Computed values

Within DFT (PBEsol), GaCoPdSc in F-43m, No. 216 (remark: not the ground state) is found to have a conventional cell volume (16 atoms) of 228.3 Å³ and a volume per atom of 14.27 Å³.

Within DFT (r2SCAN), PtLi5 in P4/mmm, No. 123 is found to have a cell volume V (6 atoms) of 100.7 Å³ and a volume per atom of 16.78 Å³.

Within DFT (r2SCAN), In2SiSTe2 in P3m1, No. 156 is found to have a cell volume (Z = 1) of 161.4 Å³ and a volume per atom of 26.90 Å³.

Within SevenNet-l3i5 (machine-learned potential), Ca6As2ICl2Br3 in Pmm2 is found to have a unit cell volume of 423.6 Å³ and a number of formula units Z of 1.

AgCuLi2S2 in P-4m2, No. 115 was studied in PBEsol+D3, where its unit cell volume equals 91.61 Å³ and its number of atoms in the cell equals 6.

Within PET-MAD-S 1.6+D3(BJ) (machine-learned potential), Cs2NiF6 in Fm-3m is found to have a cell volume (Z = 4) of 685.1 Å³.

Within DFT (r2SCAN), Ga in Pa-3 is found to have a conventional cell volume of 146.4 Å³ and a number of atoms in the cell of 8.

Within SCC-DFTB (tight binding), Ag in Fm-3m is found to have a volume of the unit cell (4 atoms) of 77.06 Å³.

Within DFT (r2SCAN), IrRh3Mg4 in R-3m, No. 166 is found to have a unit cell volume (hexagonal axes, Z = 3) of 354.3 Å³.

Within HSE06+D3, Ga2SrAs2O7 in R32, No. 155 is found to have a unit cell volume (hexagonal axes, Z = 3) of 570.2 Å³.

gamma-sodium aluminate was studied in DFT (r2SCAN), where its unit cell volume equals 199.0 Å³ and its number of atoms in the cell equals 16.

Within DFT (r2SCAN), ZnCu in Pnma, No. 62 is found to have a unit-cell volume of 99.44 Å³ and a number of atoms in the cell of 8.

Within DFT (r2SCAN), Pt6HfSc in P63/mmc, No. 194 is found to have a volume of the conventional unit cell (Z = 2) of 255.4 Å³.

BeB2O4 in R-3 was studied in DFT (r2SCAN), where its cell volume (hexagonal axes) equals 894.6 Å³ and its number of formula units Z equals 18.

HfPbO4 in Pca21, No. 29 was studied in DFT (r2SCAN), where its unit cell volume equals 310.8 Å³ and its number of atoms in the cell equals 24.

Mg2Cd2HgS5 in Imm2 was studied in DFT (PBEsol), where its unit cell volume equals 478.1 Å³ and its number of formula units Z equals 2.